Computed values

Task: estimate the r²SCAN+U result for BaMn2VO4(AsO4) (Ibca).
Answer: bulk modulus 88 GPa

Task: estimate the r²SCAN+U result for Ba₄NpPu₃O₁₂ (#148).
Answer: volume 17 Å³ per atom

Task: estimate the GGA-PBEsol result for Cs₂SrPb₂Se₂S₂ (#12).
Answer: transverse speed of sound in a polycrystal 1.339 km/s and elastic Debye temperature 137.8 K

Task: estimate the r²SCAN+rVV10 result for Ba₄NiRh₂Zn (#187).
Answer: volume 35 Å³ per atom

Q: What does PET-OMAD-S (machine-learned potential) give for LiTiRhGe (#216) (fixed LiHfRhGe cell)?
A: The bulk modulus is 100 GPa.

Q: What does SCAN give for MgAg₂GeS₄ (#121)?
A: The hole mass (harmonic mean over directions) is 0.496 m_e.

Q: What does WC give for AgAuO₂ (#47) (fixed AgCuO₂ cell)?
A: The density of states within about 0.2 eV of the Fermi level is 0.359 states/eV per atom and the mean Fermi velocity is 3.694 10⁵ m/s.

Task: estimate the r²SCAN+U and HSE06 result for FeAlO₃ (#33).
Answer: highest polar longitudinal frequency 859 cm-1

Q: What does r²SCAN + spin-orbit coupling give for electrons in BaCu3InS4 (Ama2)?
A: The highest power factor over relaxation time (300 K) is 2.0 ×10¹⁰ W/(m K² s), the highest power factor over relaxation time (600 K) is 5.4 ×10¹⁰ W/(m K² s) and the highest power factor over relaxation time (900 K) is 9.3 ×10¹⁰ W/(m K² s).

Q: What does MACE-MPA-0 (machine-learned potential) give for a neutral Rh antisite on the S site (RhS) (site 2 of 4) in kingstonite (Rh₃S₄) (S-rich limit, 42-atom supercell)?
A: The formation energy is 3.5 eV.

Task: estimate the r²SCAN result for Rh₅Zn₄Ga (#123).
Answer: interband ε2 (3 eV) 12 and interband ε2 (5 eV) 4.4

Q: What does r²SCAN give for K₃VMo₃O₁₃·2H₂O (#12)?
A: The elastic constant (C44) is 14.9 GPa, the elastic constant (C55) is 17.3 GPa, the elastic constant (C66) is 19.9 GPa, the elastic constant (C15) is -0.7 GPa, the elastic constant (C25) is 3.1 GPa and the elastic constant (C35) is -6.9 GPa.

Task: estimate the r²SCAN result for LaAgSn (#194).
Answer: plasma frequency 2.03 eV, rms Fermi velocity 5.00 ×10⁵ m/s, resistivity times mean free path 63.8 ×10⁻¹⁶ Ω m², lowest plasma frequency 1.36 eV, highest plasma frequency 2.29 eV and resistivity times mean free path along best axis 51.4 ×10⁻¹⁶ Ω m²

Q: What does r²SCAN give for TlPrMo₂O₈ (#126)?
A: The field gradient Vzz (O) is -2.43 ×10²¹ V/m², the field gradient's asymmetry (O) is 0.92, the quadrupole coupling size (O) is 1.51 MHz and the highest NQR line (O) is 0.404 MHz.

Q: What does r²SCAN give for ordered Sc₀.₂In₀.₄Al₀.₂Ga₀.₂N (#8)?
A: The formation energy is -0.8 eV per atom.

Q: What does r²SCAN with HSE06 band edges give for substitutional O on the Sb site (OSb) in half-Heusler TaRuSb (in the growth regime where the defect forms most readily) (remark: further charges may be stable)?
A: The formation energy with Fermi level in mid gap is 6.09 eV.

Q: What does r²SCAN+rVV10 give for the (013) surface of KU2Se6 (Immm) (ending in Se over Se and Se)?
A: The work function is 5.2 eV.

Task: estimate the r²SCAN result for NaPtPS4 (I4/mcm) (at 1 GPa).
Answer: calculated smallest direct gap 1.926 eV

Q: What does r²SCAN+rVV10 with HSE06 band edges give for a film of cubic Li(110) on cubic BeSe(110) (remark: this method failed a lab check: a barrier's change between two metals on one substrate)?
A: The electron barrier is 1.12 eV and the hole barrier is 2.22 eV.

Q: What does HSE give for MnFeF4 (Pnc2)?
A: The sizes of the largest moments within atomic spheres (Mn) is 4.23 μB and the sizes of the largest moments within atomic spheres (Fe) is 3.50 μB.

Task: estimate the r²SCAN+U result for BaFeNpO5 (C2/c).
Answer: formation energy -2.7 eV per atom

Q: What does r²SCAN+U give for vanadyl molybdate (#2)?
A: The formation energy is -2.1 eV per atom.

Task: estimate the r²SCAN result for HoCuS₂ (#62).
Answer: bulk modulus 80 GPa

Q: What does HSE give for Nb₄CSb₂P (#164)?
A: The volume is 17 Å³ per atom.